Computed values

Task: estimate the r2SCAN+rVV10 result for rubidium magnesium cadmium arsenide (RbMg2Cd2As3) (space group R-3m).
Answer: convex hull distance ΔE_hull 0.0 meV per atom, E_coh per atom 2.62 eV/atom and ρ_calc 4.65 g/cm³

Q: What does LDA give for Ca6Si2SO (space group C2/m)?
A: The S-wave velocity of the polycrystalline material is 3.158 km s⁻¹ and the elastic Debye temperature θ_D is 370.8 K.

Q: What does r2SCAN with spin–orbit coupling give for calcium zirconium chloride (CaZrCl6) (space group C2/m)?
A: The electronic band gap at the r2SCAN+SOC level is 3.69 eV.

Task: estimate the r2SCAN+rVV10 with HSE06 band edges result for a WSeTe/WTe2 heterobilayer.
Answer: barrier height for electrons going from WTe2 to WSeTe 0.387 eV

Q: What does MACE-MPA-0 (machine-learned potential) give for zeta-Zn13Mn?
A: The volume per atom is 14.9 A^3/atom.

Task: estimate the r2SCAN+U result for calcium cobalt tungsten oxide (Ca2CoWO6) (space group R3).
Answer: convex hull distance ΔE_hull 27 meV per atom and ρ_calc 5.88 g/cm³

Q: What does r2SCAN give for intermetallic MnNi5 (space group Cmmm)?
A: The frequency of the lowest Γ-point optical mode (negative values denote imaginary frequencies) is 188.9 cm^-1.

Q: What does LDA give for intermetallic Ag2CoAl3 (space group P4/mmm)?
A: The magnetic moment is 0.06 μB per atom.

Task: estimate the PBEsol result for Nb2CSb MAX phase (space group P63/mmc).
Answer: C33 284.2 GPa, C44 116.5 GPa, VRH Poisson's ratio 0.313, isotropic aggregate V_P 5.903 km s⁻¹, S-wave velocity of the polycrystalline material 3.082 km s⁻¹ and elastic Debye temperature θ_D 411.6 K

Q: What does r2SCAN+rVV10 give for the (10-10) surface of Sc3Bi2Se (space group P63/mmc)?
A: The WF is 4.39 eV.

Task: estimate the r2SCAN result for Zr3CoB7 (space group Cmcm).
Answer: average Bader volume per Zr atom 12.3 Å^3, average Bader volume per Co atom 9.5 Å^3 and average Bader volume per B atom 9.0 Å^3

Q: What does r2SCAN give for intermetallic Mg6ZnGa (space group I4/mmm)?
A: The volume per atom is 20.3 A^3/atom.

Q: What does r2SCAN+rVV10 give for aluminium monosulfide (space group C2/m)?
A: The nearest-neighbour bond length d(Al–S) is 2.32 Å.

Task: estimate the HSE06 result for La2AuGaSe5 (space group Cmc21).
Answer: calculated minimum direct band gap 1.10 eV, calculated E_g^SOC 1.03 eV and calculated direct gap E_g,dir with spin-orbit coupling included 1.03 eV

Q: What does LDA give for a neutral Mg-on-Bi antisite in a sheet of MgZnBi (24-atom cell) (remark: doubtful)?
A: The WF is 4.08 eV.

Task: estimate the r2SCAN result for chalcopyrite NaPN2.
Answer: ρ_calc 3.18 g/cm³, formation energy with respect to competing phases -214 meV per atom and E_coh per atom 4.31 eV/atom